PBEsol on HSE06 bands with spin–orbit coupling run on ScGaCO (R-3m) (remark: doubtful) finished: hole mobility at 300 K (along c) = 4.775 cm²/(V s)